Compound	System	Functional	Remark	Result
4H-carborundum	Cl-vacancy pair (Cl$_{C}$–V$_{C}$)	HSE	Cl_C–v_C(-1) has rearranged away from the named sites	binding energy (positive if they attract) (Cl_C(0) + v_C(-1) → Cl_C–v_C(-1)) 2.90 eV
baddeleyite-type hafnium(IV) oxide	Al-Y pair (Al$_{Hf}$–Y$_{Hf}$)	HSE	-	binding energy (positive if they attract) (Fermi level at mid-gap) 0.08 eV; binding energy (positive if they attract) (Fermi level at the conduction band's bottom) 0.08 eV